Formula & Theory & Unit cell volume (Z = 1) [Å³] \\
\hline
CsCl-type AlNi & DFT-LDA & 22.72 \\